Simulation summary

Within r2SCAN, Zr₂HfN [C2] is found to have a cell volume V (Z = 4) of 288.0 Å³ and a volume per atom of 18.00 Å³.

Hf2FeSi [Pmmn] was studied in r2SCAN, where its cell volume V equals 135.6 Å³ and its number of atoms in the cell equals 8.

Cd₃Mg₂S₅ [R3m] was studied in PBEsol, where its cell volume V (hexagonal axes) equals 714.9 Å³ and its number of formula units Z equals 3.

AgIrSc₂ [Fm-3m] was studied in SCAN+rVV10, where its cell volume V equals 281.0 Å³, its number of formula units Z equals 4 and its volume per atom equals 17.56 Å³.

TiHfN₂ [R3m] was studied in PBE, where its cell volume V (hexagonal axes) equals 161.7 Å³ and its number of atoms in the cell equals 12.

Within MACE-MPA-0 (machine-learned potential), Bi₃Ca₂ [C2/m] is found to have a cell volume V of 338.1 Å³ and a number of formula units Z of 2.

AlAu₇ [Fm-3m] was studied in mBEEF, where its cell volume V (Z = 4) equals 532.7 Å³ and its volume per atom equals 16.65 Å³.

CaCu5-type Ni₅La was studied in PBEsol, where its cell volume V equals 81.95 Å³, its number of atoms in the cell equals 6 and its volume per atom equals 13.66 Å³.

Within SevenNet-0 (machine-learned potential), Ga₂Cd₃MgCa₆ [I4mm] is found to have a cell volume V of 665.3 Å³ and a number of formula units Z of 2.

Within PET-OMAD-S (machine-learned potential), BaMg2As2 [I4/mmm] is found to have a cell volume V (10 atoms) of 251.7 Å³.

Ti4In3 [P6/mmm] was studied in r2SCAN, where its cell volume V (Z = 1) equals 133.6 Å³.

RuK₂Cl₃Br₃ [R3m] was studied in PBE, where its cell volume V (hexagonal axes) equals 807.7 Å³ and its number of formula units Z equals 3.

Within r2SCAN+rVV10, SrSbS₂I [P2₁2₁2₁] is found to have a cell volume V of 649.4 Å³ and a number of atoms in the cell of 20.

cubic double perovskite WCoPb₂O₆ was studied in PET-OMat-S (machine-learned potential), where its cell volume V equals 528.3 Å³ and its number of formula units Z equals 4.

vysotskite (PdS) was studied in r2SCAN, where its cell volume V (Z = 8) equals 278.1 Å³.

Within r2SCAN, AlNiLa [Pnma] is found to have a cell volume V (Z = 4) of 238.9 Å³.

NaAgZr2N2S2 [Pm] was studied in r2SCANh, where its cell volume V equals 135.9 Å³ and its number of atoms in the cell equals 8.

Within PET-MAD-S 1.6 (machine-learned potential), InZn₂CuSe₄ [Fmm2] is found to have a cell volume V (Z = 4) of 756.7 Å³.

Within PBE+D3, SnGaKSe₄ [I222] is found to have a cell volume V (14 atoms) of 421.7 Å³.

GaBSb₂ [P3m1] was studied in SevenNet-0 (machine-learned potential), where its cell volume V equals 91.84 Å³ and its number of atoms in the cell equals 4.

Nb2AlC MAX phase [P63/mmc] was studied in r2SCAN+D4, where its cell volume V (Z = 2) equals 115.7 Å³.

Within r2SCAN, AgBa₂B₂S₆ [C2/m] is found to have a cell volume V (Z = 2) of 513.6 Å³.

Within PBEsol, Pd3Al [I4/mmm] is found to have a cell volume V of 114.9 Å³ and a number of atoms in the cell of 8.

rhombohedral perovskite NiPrO₃ was studied in PET-OMat-S (machine-learned potential), where its cell volume V (hexagonal axes, Z = 6) equals 346.0 Å³.

Within HISS, Rh₃Np [R-3m] (remark: doubtful) is found to have a cell volume V (hexagonal axes, 12 atoms) of 195.6 Å³ and a volume per atom of 16.30 Å³.

Within PBEsol, In₆N₂P₃As [P3m1] is found to have a cell volume V (12 atoms) of 267.6 Å³ and a volume per atom of 22.30 Å³.

TbCoO3 [Pnma] was studied in PBE, where its cell volume V (Z = 4) equals 211.4 Å³ and its volume per atom equals 10.57 Å³.

Within rigid-ion Morse (force field), Sn2GeSiO8 [P2/m] is found to have a cell volume V (12 atoms) of 124.3 Å³.

Within HSE06+D3(BJ), OsOCl2 [Immm] is found to have a cell volume V (Z = 2) of 143.7 Å³.

hexagonal La₂O₂S was studied in revPBE, where its cell volume V equals 101.6 Å³ and its number of formula units Z equals 1.

GaCoMn₂ [Imm2] was studied in r2SCAN, where its cell volume V equals 104.8 Å³ and its number of formula units Z equals 2.

Within GFN1-xTB (tight binding), SnSi [Pmma] is found to have a cell volume V of 217.7 Å³ and a number of formula units Z of 4.